When tetragonal CdSr2Ba (space group I4/mmm) is calculated with PBEsol, the lowest optical phonon at the zone centre (negative if imaginary) is 41.57 cm⁻¹.
When orthorhombic Au2Li2SeS (space group Amm2) ((1+1) SL) is calculated with r2SCAN, the energy of formation is -0.74 eV/atom.
When MgCo4Ga3 (space group R-3m) is calculated with r2SCAN, the computed band gap is 0.00 eV.
When the (110) surface plane of NiTiGe half-Heusler (film thickness 11.9 Å) is calculated with rVV10, the surface ionization energy is 4.39 eV.
We ran r2SCAN on the (101) surface of Zn2SiO4 (space group I-42m) (ending in O over Zn) and found that its tensile surface stress averaged over directions is -0.8 N/m.
When cubic GaRh3 (space group Pm-3m) is calculated with MACE-MPA-0 (machine-learned potential) (remark: without LO-TO splitting), the top optical phonon is 207 cm-1.
We ran r2SCAN shifted to the HSE06 gap on BaGeIrO6 (space group P312) and found that its refractive index at long wavelengths is 2.29, its electronic permittivity is 5.26, its refractive index at 589 nm is 2.52, its birefringence at long wavelengths is 0.319, its birefringence at 589 nm is 0.605 and its onset of direct absorption at 1 per μm is 1.74 eV.
When orthorhombic TaTi3 (space group Cmcm) is calculated with r2SCAN, the computed band gap is 0.00 eV. In experiments on TaTi3 (phase not stated), the band gap is 0 eV (a metal, no gap).
We ran r2SCAN+rVV10 on P63/mmc C(0001) on P42/mnm SnO2(100) and found that its shortest distance across is 3.00 Å and its interface dipole is -2.01 eV.
When orthorhombic BiSnTi (space group Fddd) is calculated with r2SCAN, the elastic constant (C44) is 34.5 GPa, the elastic constant (C55) is 52.3 GPa and the elastic constant (C66) is 44.8 GPa.
We ran LDA on SrBeSbH (space group P3m1) (+3% uniaxial strain along [0001], other dimensions held) and found that its lowest optical phonon at the zone centre (negative if imaginary) is 122.2 cm⁻¹.
We ran r2SCAN+rVV10 on orthorhombic SnAgRb2Br5 (space group Cmc21) and found that its field gradient Vzz (Ag) is 9.12 ×10²¹ V/m², its field gradient's asymmetry (Ag) is 0.43, its field gradient Vzz (Sn) is 2.44 ×10²¹ V/m² and its field gradient's asymmetry (Sn) is 0.94.